Simulation summary

1. B4 ZnO: r2SCAN+rVV10 cell volume 46.80 Å³, number of atoms in the cell 4
2. Sr3SbP [Pnma, orthorhombic]: r2SCAN+rVV10 unit cell volume 722.6 Å³, number of formula units Z 4
3. Nb4FeS8 [P63/mmc, hexagonal]: DFT-r2SCAN unit-cell volume 472.2 Å³, number of atoms in the cell 26, volume per atom 18.16 Å³
4. MoTa7 [Pmmm, orthorhombic]: DFT-PBEsol volume of the unit cell 138.7 Å³, number of atoms in the cell 8